[r2SCAN+rVV10] Fm-3m GeTe(100) on top of Ia-3 Dy2O3(110): separation work = 0.883 J m⁻², shortest interfacial contact distance = 1.87 Å, interface dipole = 1.78 eV
[PBEsol] ScV2Al4 (I4/mmm): shear elastic modulus = 88 GPa, Young's modulus E = 214 GPa
[r2SCAN] Ni2AuTe3 (P-3m1): n(Ni 3d) per atom summed over filled states = 8.9, occupied Ni 3d band centre relative to EF = -1.92 eV, n(Au 5d) per atom summed over filled states = 9.8, occupied Au 5d band centre relative to EF = -3.57 eV, n(Te 5s) per atom summed over filled states = 1.9, occupied Te 5s band centre relative to EF = -11.57 eV
[HSE06] K2U3O8(IO3)4 (P-1): calculated band-gap energy = 4.05 eV
[r2SCAN] SrMgUO5 (C2/c): absolute value of the nuclear quadrupole coupling constant of magnesium = 5.78 MHz, highest zero-field quadrupole resonance frequency of the Mg nuclei = 1.71 MHz, main component Vzz of the EFG tensor at U = -27.9 ×10²¹ V/m², EFG asymmetry (U) = 0.63
[r2SCAN with HSE06 band edges] ScTaO4 (Pnc2), substitutional F impurity at the O site (FO), direct coordinates 0.19 0.21 0.29, Wyckoff symbol 4c (remark: further charges may be stable): charge-state transition level (+/0) referenced to the VBM = 4.69 eV, charge-state transition level (+/0) under the CBM = 0.55 eV
[PET-MAD-S 1.6 (machine-learned potential)] W2O5 (C2/c), -3% biaxial strain parallel to (001): mean atomic volume = 11.4 Å³/atom
[r2SCAN] Nb3VB7 (Cmcm): average QTAIM atomic volume of Nb = 12.1 Å3, average QTAIM atomic volume of V = 7.9 Å3, average QTAIM atomic volume of B = 8.3 Å3
[SevenNet-l3i5 (machine-learned potential)] CaLaNi2Si4 (Amm2): bulk modulus B = 103 GPa
[r2SCAN+U] FeAlO(PO4) (P21/c), temp. 600 K: lattice contribution to the thermal conductivity along a within one grain of size 100 nm = 2.3 W/(m K), lattice contribution to the thermal conductivity along b within one grain of size 100 nm = 2.6 W/(m K), lattice thermal conductivity κL of an individual 100 nm crystallite along the c axis = 2.5 W/(m K)
[r2SCAN] Ca2RhF8 (C2/m): formation energy = -3.10 eV atom⁻¹
[r2SCAN] BaMg5Cu2 (Immm) (remark: metallic, and in good metals electrons carry most of the heat): B/G = 2.32, longitudinal sound velocity vL = 4.19 km/s, transverse elastic wave velocity vt = 2.19 km/s, Debye-averaged speed of sound = 2.45 km/s, T_Debye = 254 K, minimum lattice contribution to the thermal conductivity = 0.58 W/(m K)
[r2SCAN] MnFeSi4 (P4/mmm): Mn magnetic moment = 0.74 Bohr magnetons, Fe magnetic moment = 0.20 Bohr magnetons
[r2SCAN] K2TeO3 (P-3): clamped-ion permittivity ε∞ computed with the r2SCAN functional = 2.66
[r2SCAN] YNiIn (P-62m): Y 4d partial density of states at the Fermi level per eV per Y atom = 1.03, Ni 3d partial density of states at the Fermi level per eV per Ni atom = 0.55, In 5s partial density of states at the Fermi level per eV per In atom = 0.027, In 5p partial density of states at the Fermi level per eV per In atom = 0.80
[r2SCAN] AgGaAl2 (C2/c): interband contribution to ε2 at 3 eV = 12, interband contribution to ε2 at 5 eV = 2.6
[r2SCAN] Ti6CoAl2 (P-62m): Ti 3d partial density of states at the Fermi level per eV per Ti atom = 1.14, Co 3d partial density of states at the Fermi level per eV per Co atom = 0.52, Al 3p partial density of states at the Fermi level per eV per Al atom = 0.26
[SCAN+rVV10] Zr2TiSb (P4/mmm): formation energy = -0.46 eV atom⁻¹
[r2SCAN+rVV10] Cmcm InI(001) on top of C2/c ZrMo2O8(001): separation work = 0.341 J m⁻², shortest interfacial contact distance = 2.44 Å, interface dipole = -0.189 eV
[r2SCAN] MgPd6Si4 (P-6m2): ħω_p = 4.04 eV, vF,rms = 5.62 ×10⁵ m/s, figure of merit ρ0λ = 18.3 ×10⁻¹⁶ Ω m², ωp,min = 3.87 eV, ωp,max = 4.35 eV, resistivity–mean free path product along the best axis = 15.6 ×10⁻¹⁶ Ω m²
[PET-OMat-S (machine-learned potential)] Mg3Zr4 (P63/m), neutral Zr-site vacancy (VZr) (next to 3 Mg and 9 Zr), 28-atom supercell, Zr-rich conditions: formation energy E_f = 1.90 eV
[HSE06] kermesite (Sb2OS2), S-site vacancy (VS), crystallographic site 2i, (x, y, z) = (0.49, 0.31, 0.2) (remark: further charges may be stable): charge-state transition level (2+/0) referenced to the VBM = 1.16 eV, charge-state transition level (2+/0) under the CBM = 0.80 eV
[r2SCAN+U] Sr2FeHfO6 (Fm-3m): Fe-projected spin moment magnitude from a calculation with spin-orbit coupling = 3.57 Bohr magnetons
[r2SCAN] SrPd6Cu6 (Immm): bare conduction-electron plasma energy Ep = 4.12 eV, lowest principal unscreened plasma frequency = 4.00 eV, first (lowest) plasmon energy = 7.56 eV, plasmonic quality factor −ε1/ε2 at 633 nm = 0.28, fraction of incident sunlight absorbed by an opaque specimen = 39 %, luminous transmittance of a 10 nm thick film = 29 %